With HSE, we obtain for the (0001) surface of TaCo3 (P63/mmc) (8.2 Å film) (remark: doubtful: it includes the strain energy of another functional's geometry) a surface energy σ of 0.85 J m⁻².
Calculations on the (112) surface of SrHgBr4 (I41/a) with r²SCAN yield a surface energy σ of 0.19 J m⁻².